SrNi [P63/mmc] by SevenNet-0 (machine-learned potential) => minimum optical phonon frequency ω_min at the Γ point (imaginary modes negative) 31.95 1/cm